Task: estimate the SevenNet-l3i5 (machine-learned potential) result for MgCdTe$_2$ in P3m1, trigonal.
Answer: volume of the conventional unit cell 142.1 Å³, number of formula units Z 1 and volume per atom 35.53 Å³

Q: What does PET-MAD-S 1.6 (machine-learned potential) give for AuSn3 in P4/mmm?
A: The cell volume V (4 atoms) is 105.1 Å³.

Q: What does r²SCAN give for Sc2TaIr9 in P4/mmm?
A: The volume of the conventional unit cell is 179.6 Å³ and the number of formula units Z is 1.

Q: What does GGA-PBE give for Ba$_2$Er$_2$Se$_3$S$_2$ in Cmc2$_1$, orthorhombic?
A: The unit cell volume is 1057 Å³ and the number of formula units Z is 4.

Task: estimate the GGA-PBEsol result for Sr$_2$CrN$_3$ in P-1, triclinic.
Answer: cell volume V 182.2 Å³ and number of formula units Z 2

Task: estimate the r²SCAN result for Ba$_4$Mg$_3$ in I4/mmm, tetragonal.
Answer: unit cell volume (14 atoms) 646.9 Å³

Q: What does r²SCAN+D4 give for layered hexagonal AlN?
A: The cell volume V (Z = 2) is 38.51 Å³.

Task: estimate the GGA-PBEsol result for ReMoSbS2 in Pm.
Answer: cell volume (Z = 2) 182.5 Å³